DFT results

crystal; symmetry; method; unit cell volume (18 atoms) [Å³]; volume per atom [Å³]
Zr5Sb3O; No. 193; DFT-r2SCAN; 353.3; 19.63